DFT results

| Crystal | Symmetry | System | Method | Result | experiment |
|---|---|---|---|---|---|
| A15 V3Ir | Pm-3n | W replacing Ir (W_{Ir}), 1 in every 8 substituted | DFT-r2SCAN | unit-cell parameter a 4.764 angstrom; doped-site bond distance d_avg, averaged over the 12 nearest neighbours 2.673 angstrom; relative variation of the volume per atom 0.530 % | - |
| orthorhombic strontium tetraborate | Pmn21 | - | DFT-PBEsol | heat of formation -2.72 eV atom⁻¹ | formation enthalpy -3332.6 kJ/mol (orthorhombic, 298 K) |
| tetragonal Ga2GeS | I-42d | hole-type charge carriers | HSE06 + spin-orbit coupling | thermoelectric power at 600 K and a carrier density of 1e+18 cm⁻³ 719 μV/K; thermoelectric power at 600 K and a carrier density of 1e+19 cm⁻³ 521 μV/K; thermoelectric power at 600 K and a carrier density of 1e+20 cm⁻³ 327 μV/K; thermoelectric power at 600 K and a carrier density of 1e+21 cm⁻³ 148 μV/K | - |
| trigonal Ti3Ta4SiC4 | P3m1 | neutral Ta-on-Ti antisite defect (TaTi) (site 3 of 3), supercell size: 48 atoms, reference: pure elements | DFT-PBEsol | ΔE_f 0.58 eV | - |
| monoclinic NaLiPdF5 | C2/c | - | DFT-r2SCAN | principal component of the electric field gradient at the sodium site 1.79 ×10²¹ V/m²; electric field gradient asymmetry η at the sodium nucleus 0.06; absolute value of eQV_zz/h at the sodium nucleus 4.50 MHz; maximum sodium nuclear quadrupole resonance (NQR) frequency 2.25 MHz; principal component of the electric field gradient at the lithium site 0.06 ×10²¹ V/m²; electric field gradient asymmetry η at the lithium nucleus 0.24 | - |
| CeFeCo | Imma | - | DFT-r2SCAN | mean atomic volume 15.9 Å³ per atom | - |
| BaMnGaF7 | C2/c | at 300 K | r²SCAN+U | median free path of the heat carriers 8.0 nm; median group velocity of heat-carrying phonons 2.0 km/s; thermal-conductivity-weighted median phonon lifetime 3.3 ps | - |
| rhombohedral AlSiP | R3m | electron transport | HSE06 + spin-orbit coupling | thermoelectric power at 900 K and a carrier density of 1e+18 cm⁻³ -693 μV/K; thermoelectric power at 900 K and a carrier density of 1e+19 cm⁻³ -495 μV/K; thermoelectric power at 900 K and a carrier density of 1e+20 cm⁻³ -298 μV/K; thermoelectric power at 900 K and a carrier density of 1e+21 cm⁻³ -114 μV/K | - |